DFT results

When BiGaO2 [P21] is calculated with r²SCAN+rVV10, the density is 8.42 g cm⁻³, the energy above the convex hull of competing phases is 116 meV atom⁻¹, the E_coh is 4.34 eV/atom and the DOS at the Fermi level is 0.10 per eV per atom.
We ran MACE-MPA-0 (machine-learned potential) on La2PdCuO6 [R-3] (+2% biaxial strain in the (0001) plane) and found that its V/N is 13 Å^3/atom.
When SiPI [Pca21] is calculated with r²SCAN+rVV10, the convex hull distance ΔE_hull is 22 meV atom⁻¹, the E_coh is 3.52 eV/atom, the density is 3.62 g cm⁻³ and the formation energy per atom including spin-orbit coupling is -0.243 eV/atom.
We ran DFT-r2SCAN on BaCuAl [P213] and found that its density of states at the Fermi level is 0.23 per eV per atom.
We ran DFT-r2SCAN on Li4TaN3 [Ibca] and found that its electron effective mass for density of states calculations is 1.7 m₀, its 300 K effective density of conduction-band states N_C is 5.7e+19 cm^-3, its E_CB2 − E_CB1 is 0.13 eV, its effective mass of a hole (m*_h) is 2.7 m₀, its hole DOS effective mass is 4.4 m₀ and its N_V (300 K) is 2.3e+20 cm^-3.
When P6/mmm YB2(11-20) on P-4m2 InGaSb2(100) [zincblende (110)] is calculated with r²SCAN+rVV10 with HSE06 band edges (remark: this method failed a lab check: a barrier's change between two metals on one substrate), the n-SBH is -0.252 eV and the p-SBH is 0.364 eV.
When the point defect V_Br⁰ (site 6 of 6) in CsLi2YBr6 [P1] (30-atom cell, from the pure elements) is calculated with DFT (LDA) (remark: doubtful: it includes the strain energy of another functional's geometry), the formation enthalpy is 4.7 eV.
We ran DFT-PBEsol on Ba3CaFe2Se9 [P3m1] (remark: not the ground state) and found that its density of states within about 0.4 eV of the Fermi energy is 0.705 states/eV per atom and its maximum site-projected spin moment is 2.740 μB.
When Na5CuO2Te [P4/mmm] is calculated with MACE-MPA-0 (machine-learned potential) (remark: without LO-TO splitting), the highest phonon wavenumber at q = 0 (without LO–TO splitting) is 607 cm⁻¹.
When free holes in CuGeON [Pmc21] is calculated with r²SCAN with spin–orbit coupling (remark: The undoped crystal's own electrons and holes change the coefficient by 10 μV/K or more up to 10¹⁸ per cm³ at 900 K, and the second set's often at heavier doping and lower temperature too. Those values hang on the gap, and on giving electrons and holes the same relaxation time. r2SCAN usually makes a gap too narrow. HSE06 gives these bands a gap of 2.30 eV), the thermopower at 300 K for a doping level of 1e+18 cm⁻³ is 582 uV/K, the thermopower at 300 K for a doping level of 1e+19 cm⁻³ is 384 uV/K, the thermopower at 300 K for a doping level of 1e+20 cm⁻³ is 192 uV/K and the thermopower at 300 K for a doping level of 1e+21 cm⁻³ is 42 uV/K.
We ran DFT-r2SCAN on NaEuP3O9 [P-1] and found that its electron band mass is 0.51 m₀.
We ran r²SCAN+rVV10 on CsAg2Cl3 [Immm] and found that its formation energy per atom is -1.2 eV/atom.
When the point defect V_Rh⁰ in ErRh3B [Pm-3m] (Rh-rich) is calculated with DFT-r2SCAN, the formation enthalpy is 1.3 eV.
We ran DFT (LDA) on Ni7SiAl8 [Fd-3m] (far pair) (remark: doubtful: it includes the strain energy of another functional's geometry) and found that its pair interaction energy E_int (negative values indicate attraction) is 0.406 eV.
We ran DFT-r2SCAN on Zn3FeCr8S16 [R3m] and found that its EFG V_zz (Fe) is 15.1 ×10²¹ V/m² and its asymmetry parameter of the electric field gradient at Fe is 0.00.
When Cs2CaHg2Se4 [C2/m] is calculated with r²SCAN+rVV10, the hole effective mass along the b axis is 0.72 m₀, the hole mass 15° off the a-axis is 1.3 m₀ and the hole effective mass at 15° from the normal to the ab plane is 1.9 m₀.
When MoF5 (molybdenum(V) fluoride) [C2/m] is calculated with r²SCAN+U+rVV10, the G is 13.8 GPa, the Young's modulus E is 33.0 GPa, the transverse contraction ratio is 0.19, the density is 3.96 g cm⁻³, the bulk modulus under hydrostatic loading is 17.0 GPa and the universal elastic anisotropy index is 0.62. In experiments on it, the density is 3.5 g/cm³.
We ran DFT-r2SCAN on Y2MnCo3 [P63/mmc] and found that its formation energy per atom is -0.1 eV/atom.
When TlRu2(P2O7)2 [P-1] is calculated with DFT-r2SCAN, the asymptotic Curie temperature is 8.0 K.
When the point defect V_Ag in AgSnO(AsO4) [C2/c] is calculated with r²SCAN with HSE06 band edges (remark: further charges may be stable), the zero-phonon line (ZPL) for electron capture at q = 0 is 1.23 eV, the Franck-Condon shift d_FC for capture of an electron by a center of charge 0 is 0.80 eV, the mean phonon energy ħω for electron capture at q = 0 is 53 meV, the lower-bound Huang-Rhys factor for capture of an electron by the defect with charge 0 is 15.2 and the classical barrier height E_b for radiationless electron capture at defect charge 0 is 0.06 eV.
When Sc4Ru2ZnGa [R-3m] is calculated with DFT-r2SCAN, the G is 46.0 GPa, the Young's modulus E is 122 GPa, the transverse contraction ratio is 0.33, the density is 6.21 g cm⁻³, the bulk modulus under hydrostatic loading is 120 GPa and the universal elastic anisotropy index is 0.52.
When La4SnPbO10 [P2/m] is calculated with HISS, the directionally averaged hole effective mass (harmonic mean) is 1.666 m₀, the shear modulus (VRH average) is 72.16 GPa, the Hill Young's modulus E_H is 189.1 GPa, the highest Γ-point phonon frequency of the simulation cell is 613.5 cm⁻¹, the excess enthalpy over a mechanical mixture of Pbam La2SnO5 and Pbam La2PbO5 is 1.682 meV atom⁻¹ and the Poisson's ratio ν_H in the Hill approximation is 0.310.
When ordered Ba0.5Sr0.5ScSe3 [Cm] (on the lattice of BaSrSc2Te6) is calculated with DFT-HSE06, the calculated energy gap is 3.0 eV.
When Ta2O5-SiO2-HfO2 glass (43.9 mol% Ta2O5 and 7.2 mol% HfO2, balance SiO2) is calculated with r²SCAN+rVV10 (remark: a learned potential made the glass), the density is 5.868 g cm⁻³, the elastic modulus is 80.131 GPa, the mean cation coordination number is 4.994, the bond length averaged over all bonds is 1.863 Å and the formation energy per atom is -3.012 eV/atom.